| formula | symmetry | method | result |
|---|---|---|---|
| HfTi2VO8 | Cmmm | DFT-LDA | volume of the unit cell (24 atoms) 250.1 Å³ |
| Co2PtPd | P4/mmm | GGA-PBE | volume of the unit cell 53.63 Å³; number of atoms in the cell 4; volume per atom 13.41 Å³ |
| YNbO4 | Cmmm | HSE06 hybrid DFT | cell volume V 157.4 Å³; number of atoms in the cell 12 |
| Fr2CuAgTiSe4 | C222 | PET-MAD-S 1.6+D3(BJ) (machine-learned potential) | volume of the unit cell 535.0 Å³; number of formula units Z 2 |